First-principles data

Within PBEsol+DMFT, TiSnS2Se2 (space group C2/m) is found to have an electronic specific-heat coefficient γ of 2.778 mJ/(mol K²). Se₂Sr₃Te (space group P3̄m1) was studied in PET-OMAD-S (machine-learned potential), where its lowest Γ-point phonon frequency excluding acoustic modes (imaginary reported as negative) equals 70.67 1/cm, its average linear thermal expansion coefficient at 300 K equals 19.02 ppm/K, its linear thermal expansion coefficient perpendicular to the c axis at 300 K equals 18.64 ppm/K, its CTE ∥ c at 300 K equals 19.79 ppm/K, its Grüneisen constant γ at 300 K equals 1.804 and its heat capacity at constant pressure (300 K) equals 150.54 J/(mol K).